According to DFT-r2SCAN, Li3Y2PuSe6 (C2/m) has a formation energy of -1.89 eV/atom.
At the DFT-r2SCAN level, FeNi (Pmmn) shows a formation energy of -0.04 eV/atom.
At the r2SCAN+U level, Rb3K3PuI8 (R-3m) shows a formation energy of -1.67 eV/atom.
At the BEEF-vdW level, Hf2CuGa2 (P4/mbm) (remark: doubtful: it includes the strain energy of another functional's geometry) shows a formation energy of -0.35 eV/atom.